Rb4Au2O (I4/mmm) was studied in r2SCAN meta-GGA, where its E_hull equals 24 meV per atom, its energy of cohesion equals 2.43 eV atom⁻¹, its density ρ equals 4.82 g/cm³ and its energy of formation including the spin-orbit interaction equals -0.583 eV atom⁻¹.